According to Boltzmann equation in PET-MAD, on a structure that the potential relaxed and DFT didn't, orthorhombic CaBeBCN (space group #69) (temperature: 300) has a MLIP-BTE ⟨κ_lat⟩ at 300 K of 19.07 W/mK, a κ_ph at 300 K along the most thermally conductive direction, from the BTE using a machine learning potential (MLP) of 29.17 W/mK, a lattice thermal conductivity along the least conductive direction at 300 K (BTE, machine-learned potential) of 7.48 W/mK, a ratio of maximum to minimum directional lattice thermal conductivity at 300 K from the Boltzmann transport equation with a machine learning interatomic potential of 3.90, a MLIP-BTE average κ_lat at 300 K with no isotope scattering of 19.99 W/mK and a MLIP-predicted mean relative line width of the phonon modes at 300 K from the Peierls-Boltzmann equation of 0.91 %.
According to Boltzmann equation in PET-MAD, on a structure that the potential relaxed and DFT didn't, beta-B2O3 (space group Cmc21) (temperature: 300, grain: 20) has a MLIP-BTE ⟨κ_lat⟩ at 300 K of 104.10 W/mK, a κ_ph at 300 K along the most thermally conductive direction, from the BTE using a machine learning potential (MLP) of 111.78 W/mK, a lattice thermal conductivity along the least conductive direction at 300 K (BTE, machine-learned potential) of 96.89 W/mK, a ratio of maximum to minimum directional lattice thermal conductivity at 300 K from the Boltzmann transport equation with a machine learning interatomic potential of 1.15, a MLIP-BTE average κ_lat at 300 K with no isotope scattering of 106.80 W/mK and a MLIP-predicted mean relative line width of the phonon modes at 300 K from the Peierls-Boltzmann equation of 0.36 %. In experiments on B2O3 (amorphous), the thermal conductivity is 0.58 W/(m K) (300 K).
According to Boltzmann equation in PET-OMat, on a structure that the potential relaxed and DFT didn't, triclinic Sr2Co(SO3)3 (space group #2) (temperature: 300) (remark: without scattering by spins) has a MLIP-BTE ⟨κ_lat⟩ at 300 K of 0.91 W/mK, a κ_ph at 300 K along the most thermally conductive direction, from the BTE using a machine learning potential (MLP) of 1.11 W/mK, a lattice thermal conductivity along the least conductive direction at 300 K (BTE, machine-learned potential) of 0.70 W/mK, a ratio of maximum to minimum directional lattice thermal conductivity at 300 K from the Boltzmann transport equation with a machine learning interatomic potential of 1.59, a MLIP-BTE average κ_lat at 300 K with no isotope scattering of 0.91 W/mK and a MLIP lattice thermal conductivity in the a direction at 300 K from the phonon BTE of 0.94 W/mK.
According to Boltzmann equation in PET-OMat, on a structure that the potential relaxed and DFT didn't, monoclinic MgV2F6 (space group #12) (temperature: 300) has a MLIP-BTE ⟨κ_lat⟩ at 300 K of 11.78 W/mK, a κ_ph at 300 K along the most thermally conductive direction, from the BTE using a machine learning potential (MLP) of 18.91 W/mK, a lattice thermal conductivity along the least conductive direction at 300 K (BTE, machine-learned potential) of 6.91 W/mK, a ratio of maximum to minimum directional lattice thermal conductivity at 300 K from the Boltzmann transport equation with a machine learning interatomic potential of 2.74, a MLIP-BTE average κ_lat at 300 K with no isotope scattering of 11.81 W/mK and a MLIP-predicted mean relative line width of the phonon modes at 300 K from the Peierls-Boltzmann equation of 1.53 %.
At the Boltzmann equation in PET-OMat, on a structure that the potential relaxed and DFT didn't level, BaCaAl2V2Si2O12 (space group P-1) (temperature: 300) shows a MLIP-BTE ⟨κ_lat⟩ at 300 K of 2.38 W/mK, a κ_ph at 300 K along the most thermally conductive direction, from the BTE using a machine learning potential (MLP) of 3.45 W/mK, a lattice thermal conductivity along the least conductive direction at 300 K (BTE, machine-learned potential) of 0.56 W/mK, a ratio of maximum to minimum directional lattice thermal conductivity at 300 K from the Boltzmann transport equation with a machine learning interatomic potential of 6.15, a MLIP-BTE average κ_lat at 300 K with no isotope scattering of 2.39 W/mK and a MLIP-predicted mean relative line width of the phonon modes at 300 K from the Peierls-Boltzmann equation of 4.36 %.